Calculated properties

SCAN0 gives C2H8ClN5O (space group P-1) (-4.5% uniaxial strain along [001]) a computed minimum direct band gap of 6.949 eV. HSE06 hybrid DFT gives AlGa2P3 (space group I-4m2, tetragonal) (biaxial ε_∥ = -0.75%, (001) plane) a computed minimum direct band gap of 2.582 eV. Measurements on Cd0.4Zn0.6Te (alloy, zinc blende, F-43m) find an optical gap of 1.7 eV (film, direct; thermally evaporated, annealed at 400 C in Ar, UV-VIS-NIR spectroscopy). HSE06 hybrid DFT gives Zn3Cd2Te5 (space group I-4m2, tetragonal) (under +2.4% shear between [100] and [001]) a computed minimum direct band gap of 1.757 eV, an E_strained − E_unstrained of 1.471 meV per atom and a shear component of the stress tensor of 0.625 GPa. DD-PBE0 predicts that Al2Mg3SiO8 (space group Cm, monoclinic) (biaxial ε_∥ = +1%, (010) plane) has a computed minimum direct band gap of 6.718 eV. PBEsol+D3 gives CaMg5P4 (space group P-3m1) (+2.4% biaxial strain in the (0001) plane) a computed minimum direct band gap of 1.605 eV. WC predicts that PbTiBa2O6 (space group P4/mmm, tetragonal) (constrained to the Ba2TiRuO6 lattice) has a computed minimum direct band gap of 1.214 eV. GLLB-SC gives C6Al2Cl10N2S4 (space group P-1, triclinic) a computed minimum direct band gap of 1.444 eV. HSE06+D3(BJ) gives C14H6Br2O2 (space group P-1) (at 4 GPa) a computed minimum direct band gap of 1.910 eV.